Cr3B4 [Immm] | r2SCAN meta-GGA | energy above the hull (EAH): 11 meV/atom | cohesive energy: 5.41 eV per atom | total density of states (TDOS) at EF: 0.44 per eV per atom | γ_bare: 7.21 mJ/(mol K²) | density: 5.77 g/cc; vs measured: density 5.76 g/cm³ (orthorhombic)
BaAgIn2Sn [I4mm] | r2SCAN meta-GGA | energy above the hull (EAH): 0.0 meV/atom | cohesive energy: 3.09 eV per atom | total density of states (TDOS) at EF: 0.23 per eV per atom | γ_bare: 2.70 mJ/(mol K²) | density: 6.92 g/cc | E_form (SOC): -0.501 eV per atom
Zr6CrAs2 [P-62m] | r2SCAN meta-GGA | energy above the hull (EAH): 98 meV/atom | cohesive energy: 5.46 eV per atom | total density of states (TDOS) at EF: 0.81 per eV per atom | γ_bare: 17.28 mJ/(mol K²) | density: 6.91 g/cc
MgSn4Te5 [R-3m] | r2SCAN+rVV10 | energy above the hull (EAH): 26 meV/atom | cohesive energy: 3.23 eV per atom | total density of states (TDOS) at EF: 0.002 per eV per atom | γ_bare: 0.04 mJ/(mol K²) | density: 6.15 g/cc | E_form (SOC): -0.394 eV per atom
YHfRh [C2/m] | r2SCAN meta-GGA | energy above the hull (EAH): 49 meV/atom | cohesive energy: 5.93 eV per atom | total density of states (TDOS) at EF: 0.62 per eV per atom | γ_bare: 4.41 mJ/(mol K²) | density: 9.17 g/cc | E_form (SOC): -0.626 eV per atom
Ca2MgRh2In3 [Cm] | r2SCAN meta-GGA | energy above the hull (EAH): 12 meV/atom | cohesive energy: 3.58 eV per atom | total density of states (TDOS) at EF: 0.45 per eV per atom | γ_bare: 8.48 mJ/(mol K²) | density: 6.13 g/cc
Cu2ZrSn [P6_3/mmc] | r2SCAN meta-GGA | energy above the hull (EAH): 15 meV/atom | cohesive energy: 4.49 eV per atom | total density of states (TDOS) at EF: 0.17 per eV per atom | γ_bare: 1.60 mJ/(mol K²) | density: 8.31 g/cc | E_form (SOC): -0.309 eV per atom
MgMn6Ge6 [Immm] | r2SCAN meta-GGA | energy above the hull (EAH): 59 meV/atom | cohesive energy: 3.54 eV per atom | total density of states (TDOS) at EF: 0.35 per eV per atom | γ_bare: 10.8 mJ/(mol K²) | density: 6.74 g/cc
PuGe2 [I41/amd] | r2SCAN meta-GGA | energy above the hull (EAH): 60 meV/atom | cohesive energy: 4.14 eV per atom | total density of states (TDOS) at EF: 0.62 per eV per atom | γ_bare: 4.35 mJ/(mol K²) | density: 9.86 g/cc | E_form (SOC): -0.442 eV per atom; vs measured: density 10.98 g/cm³ (ThSi2 type, X-ray)
LaIr2AlB [Cmcm] | r2SCAN meta-GGA | energy above the hull (EAH): 80 meV/atom | cohesive energy: 6.42 eV per atom | total density of states (TDOS) at EF: 0.51 per eV per atom | γ_bare: 6.00 mJ/(mol K²) | density: 10.77 g/cc | E_form (SOC): -0.824 eV per atom
V (vanadium metal) [Pmma] | r2SCAN meta-GGA | energy above the hull (EAH): 74 meV/atom | cohesive energy: 4.60 eV per atom | total density of states (TDOS) at EF: 1.21 per eV per atom | γ_bare: 2.86 mJ/(mol K²) | density: 6.32 g/cc; vs measured: V (Im-3m): cohesive energy 5.3 eV per atom, Sommerfeld coefficient 9.82 mJ/(mol K²); V (bc cubic, Im-3m): density 6 g/cm³ (293 K)
BaC8 [P6/mmm] | r2SCAN meta-GGA | energy above the hull (EAH): 8 meV/atom | cohesive energy: 7.10 eV per atom | total density of states (TDOS) at EF: 0.21 per eV per atom | γ_bare: 4.50 mJ/(mol K²) | density: 3.44 g/cc
Nb8Au [I4/mmm] | r2SCAN meta-GGA | energy above the hull (EAH): 3 meV/atom | cohesive energy: 6.16 eV per atom | total density of states (TDOS) at EF: 0.81 per eV per atom | γ_bare: 17.28 mJ/(mol K²) | density: 9.67 g/cc | E_form (SOC): -0.079 eV per atom
alpha-TmAlB4 | r2SCAN meta-GGA | energy above the hull (EAH): 0.0 meV/atom | total density of states (TDOS) at EF: 0.12 per eV per atom | γ_bare: 1.68 mJ/(mol K²) | density: 6.68 g/cc
Fe2NiGe2 [Pmma] | r2SCAN meta-GGA | energy above the hull (EAH): 110 meV/atom | cohesive energy: 4.38 eV per atom | total density of states (TDOS) at EF: 0.69 per eV per atom | γ_bare: 8.10 mJ/(mol K²) | density: 7.96 g/cc
BaCaN [P3m1] | r2SCAN+rVV10 | energy above the hull (EAH): 52 meV/atom | cohesive energy: 3.81 eV per atom | total density of states (TDOS) at EF: 0.33 per eV per atom | γ_bare: 2.31 mJ/(mol K²) | density: 3.70 g/cc
Nb2Mn3Pt [P6_3/mmc] | r2SCAN meta-GGA | energy above the hull (EAH): 37 meV/atom | cohesive energy: 5.00 eV per atom | total density of states (TDOS) at EF: 0.69 per eV per atom | γ_bare: 9.78 mJ/(mol K²) | density: 9.92 g/cc | E_form (SOC): -0.300 eV per atom
Ca2MgZn2 [Immm] | r2SCAN meta-GGA | energy above the hull (EAH): 12 meV/atom | cohesive energy: 1.99 eV per atom | total density of states (TDOS) at EF: 0.51 per eV per atom | γ_bare: 6.05 mJ/(mol K²) | density: 3.13 g/cc
Ca4As3 [I-43d] | r2SCAN+rVV10 | energy above the hull (EAH): 45 meV/atom | cohesive energy: 3.92 eV per atom | total density of states (TDOS) at EF: 0.76 per eV per atom | γ_bare: 12.53 mJ/(mol K²) | density: 3.65 g/cc
Mg2HfIr3 [Cmmm] | r2SCAN meta-GGA | energy above the hull (EAH): 0.0 meV/atom | cohesive energy: 5.94 eV per atom | total density of states (TDOS) at EF: 0.26 per eV per atom | γ_bare: 3.60 mJ/(mol K²) | density: 14.28 g/cc | E_form (SOC): -0.727 eV per atom
Ti6Co5Pd [Immm] | r2SCAN meta-GGA | energy above the hull (EAH): 37 meV/atom | cohesive energy: 5.05 eV per atom | total density of states (TDOS) at EF: 0.79 per eV per atom | γ_bare: 22.2 mJ/(mol K²) | density: 6.90 g/cc
V3Cr5 [P4/mmm] | r2SCAN meta-GGA | energy above the hull (EAH): 28 meV/atom | cohesive energy: 3.90 eV per atom | total density of states (TDOS) at EF: 0.72 per eV per atom | γ_bare: 13.60 mJ/(mol K²) | density: 6.72 g/cc
Y3Mg9Pd2 [Immm] | r2SCAN meta-GGA | energy above the hull (EAH): 94 meV/atom | cohesive energy: 2.81 eV per atom | total density of states (TDOS) at EF: 0.77 per eV per atom | γ_bare: 25.5 mJ/(mol K²) | density: 3.61 g/cc
LaNbIr2Al [I-4m2] | r2SCAN meta-GGA | energy above the hull (EAH): 9 meV/atom | cohesive energy: 6.45 eV per atom | total density of states (TDOS) at EF: 1.23 per eV per atom | γ_bare: 14.45 mJ/(mol K²) | density: 10.7 g/cc | E_form (SOC): -0.816 eV per atom
SrAg2Zn2 [I4/mmm] | r2SCAN meta-GGA | energy above the hull (EAH): 63 meV/atom | cohesive energy: 2.28 eV per atom | total density of states (TDOS) at EF: 0.47 per eV per atom | γ_bare: 5.50 mJ/(mol K²) | density: 6.56 g/cc
CeBiNpN2 [I4mm] | r2SCAN meta-GGA | energy above the hull (EAH): 8 meV/atom | cohesive energy: 5.45 eV per atom | total density of states (TDOS) at EF: 0.39 per eV per atom | γ_bare: 4.60 mJ/(mol K²) | density: 9.62 g/cc | E_form (SOC): -1.445 eV per atom
BaCoSi [P4/nmm] | r2SCAN+rVV10 | energy above the hull (EAH): 0.0 meV/atom | cohesive energy: 4.42 eV per atom | total density of states (TDOS) at EF: 0.44 per eV per atom | γ_bare: 3.12 mJ/(mol K²) | density: 4.90 g/cc
PaHI2 [P6_3/mmc] | r2SCAN+rVV10 | energy above the hull (EAH): 0.0 meV/atom | cohesive energy: 3.99 eV per atom | total density of states (TDOS) at EF: 0.06 per eV per atom | γ_bare: 0.56 mJ/(mol K²) | density: 7.39 g/cc | E_form (SOC): -0.938 eV per atom
Y4CoZn3 [P4/mmm] | r2SCAN meta-GGA | energy above the hull (EAH): 0.0 meV/atom | cohesive energy: 3.53 eV per atom | total density of states (TDOS) at EF: 0.71 per eV per atom | γ_bare: 13.28 mJ/(mol K²) | density: 5.79 g/cc
Cu2AuBr4 [P-42m] | r2SCAN+rVV10 | energy above the hull (EAH): 133 meV/atom | cohesive energy: 2.80 eV per atom | total density of states (TDOS) at EF: 0.78 per eV per atom | γ_bare: 12.88 mJ/(mol K²) | density: 5.94 g/cc | E_form (SOC): -0.219 eV per atom
MgTiNi2 [P4/mmm] | r2SCAN meta-GGA | energy above the hull (EAH): 38 meV/atom | cohesive energy: 4.23 eV per atom | total density of states (TDOS) at EF: 0.72 per eV per atom | γ_bare: 6.80 mJ/(mol K²) | density: 5.69 g/cc
Ti4Ni2As3 [Amm2] | r2SCAN meta-GGA | energy above the hull (EAH): 23 meV/atom | cohesive energy: 4.93 eV per atom | total density of states (TDOS) at EF: 0.57 per eV per atom | γ_bare: 12.15 mJ/(mol K²) | density: 6.85 g/cc